Simulation summary

## ordered Hf₀.₅Zr₁.₅Ga (Fmm2, No. 42)
r²SCAN results
unit cell volume: 483.7 Å³
number of atoms in the cell: 24

## BiTeI (P3m1)
rev-vdW-DF2 results
unit cell volume (Z = 1): 114.8 Å³

## ordered W₀.₅Mo₀.₅PBr (P3m1, No. 156)
SevenNet-0+D3(BJ) (machine-learned potential) results
remark: doubtful: it relaxed to a cell whose proportions differ from the given one's by over 8%
unit cell volume: 120.8 Å³
number of atoms in the cell: 6

## CaPb₃Se₄ (calcium lead selenide) (Cmmm, No. 65)
HSE results
unit cell volume (Z = 2): 459.8 Å³

## AlVO₄ (aluminum vanadium oxide) (Fd3̄m, No. 227)
GGA-PBEsol results
unit cell volume (48 atoms): 525.1 Å³

## CoB2O3F2 (Cm)
r²SCAN+U+rVV10 results
unit cell volume: 154.4 Å³
number of formula units Z: 2

## LaPtGe2Sn (I4mm)
HSE results
unit cell volume: 220.3 Å³
number of formula units Z: 2

## BrClFr (C2/m, No. 12)
r²SCAN results
unit cell volume: 527.9 Å³
number of atoms in the cell: 12

## MnFeO₂ (manganese iron oxide) (I4₁/amd, No. 141)
GGA-PBEsol results
unit cell volume: 158.4 Å³
number of formula units Z: 4

## KWN2 (I-42d)
r²SCAN results
unit cell volume (16 atoms): 297.0 Å³

## Mn₅O₂₄S₆ (P1̄, No. 2)
r²SCAN results
unit cell volume: 453.6 Å³
number of atoms in the cell: 35

## Ir₂WO₆ (iridium tungsten oxide) (P4₂/mnm, No. 136)
r²SCAN results
unit cell volume: 197.3 Å³
number of atoms in the cell: 18
volume per atom: 10.96 Å³

## SbScSnTe₄ (R3m, No. 160)
r²SCAN+rVV10 results
unit cell volume (hexagonal axes, Z = 3): 659.2 Å³

## AuK₅O₂Te (P4/mmm, No. 123)
MACE-MPA-0 (machine-learned potential) results
unit cell volume: 276.7 Å³
number of atoms in the cell: 9

## NaLuF₄ (sodium lutetium fluoride) (P3, No. 143)
HSE results
unit cell volume (Z = 3): 212.8 Å³

## Sc2SiS (R-3m)
SCAN+rVV10 results
unit cell volume (hexagonal axes, Z = 3): 228.1 Å³